Calculated properties

Within HSE06, Gd2CuPtAl8Ge4 (C2/m, monoclinic) is found to have a unit cell volume (32 atoms) of 619.0 Å³.
Ca2YBiO6 (R3, rhombohedral) was studied in r²SCAN, where its conventional cell volume (hexagonal axes) equals 427.8 Å³, its number of atoms in the cell equals 30 and its volume per atom equals 14.26 Å³.
Ca5MgTe4S2 (C2/m, monoclinic) was studied in SevenNet-l3i5 (machine-learned potential), where its unit cell volume (Z = 2) equals 687.1 Å³.
Within r²SCAN, Zr3O4NF (Amm2) is found to have a conventional cell volume of 187.4 Å³ and a number of atoms in the cell of 18.
Within PET-OMat-S (machine-learned potential), PrScPt2Zn (F222) is found to have a cell volume of 418.4 Å³ and a number of formula units Z of 4.
Within GGA-PBEsol, B7N6Sb (R3m, rhombohedral) is found to have a volume of the conventional unit cell (hexagonal axes) of 316.1 Å³ and a number of atoms in the cell of 42.
Within GGA-PBE, B2 NiAl is found to have a unit cell volume of 24.22 Å³ and a number of formula units Z of 1.
Within r²SCAN, Hf2Ti3Rh (R-3m, rhombohedral) is found to have a unit cell volume (hexagonal axes) of 323.1 Å³ and a number of formula units Z of 3.
Within LDA, Ta2NiAl3 (R-3m, rhombohedral) is found to have a volume of the unit cell (hexagonal axes) of 255.6 Å³ and a number of formula units Z of 3.
Within GGA-PBE, Pb2ZrHfO6 (P4mm, tetragonal) is found to have a unit cell volume (10 atoms) of 147.3 Å³ and a volume per atom of 14.73 Å³.
PdPt2CoNi (P4mm, tetragonal) was studied in GGA-PBEsol, where its unit cell volume (Z = 2) equals 132.3 Å³.
Within PBE+D3(BJ), ordered MoS1.5Se0.5 (P21/m, monoclinic) is found to have a cell volume V (12 atoms) of 214.8 Å³.
TiNiSi3 (Cmmm, orthorhombic) was studied in BEEF-vdW, where its volume of the conventional unit cell equals 286.4 Å³ and its number of formula units Z equals 4.
K3La3US8 (R-3m, rhombohedral) was studied in r2SCAN+rVV10, where its cell volume (hexagonal axes) equals 1355 Å³, its number of atoms in the cell equals 45 and its volume per atom equals 30.11 Å³.
Within r²SCAN, VTaP2 (Pmc21) is found to have a volume of the unit cell (8 atoms) of 118.7 Å³.
Within GGA-PBE, Pb2GeSi3C3Sn3 (Cm, monoclinic) is found to have a unit cell volume of 535.3 Å³ and a number of formula units Z of 2.
Within GGA-PBEsol, CaHfO3 (R-3, rhombohedral) is found to have a unit cell volume (hexagonal axes, 30 atoms) of 399.6 Å³.
CsIrHF6 (P1) was studied in r²SCAN, where its volume of the conventional unit cell (9 atoms) equals 149.3 Å³.
Within GGA-PBEsol, Ti2Pt2S5O3 (Cm, monoclinic) is found to have a cell volume of 363.9 Å³ and a number of formula units Z of 2.
Ag3Bi2 (C2/m, monoclinic) was studied in r²SCAN, where its cell volume V (10 atoms) equals 234.1 Å³.
Within r²SCAN, Cu3Au-type VPt3 is found to have a unit-cell volume (4 atoms) of 59.26 Å³.
Within PET-OMAD-S (machine-learned potential), GeSi7 (Cm, monoclinic) is found to have a conventional cell volume of 325.0 Å³, a number of formula units Z of 2 and a volume per atom of 20.31 Å³.
Within r²SCAN, La2Ag3ZnIn4 (P-4m2, tetragonal) is found to have a unit cell volume of 241.5 Å³ and a number of atoms in the cell of 10.
CsCuCmS3 (Cmcm) was studied in r2SCAN+rVV10, where its unit cell volume (24 atoms) equals 630.7 Å³.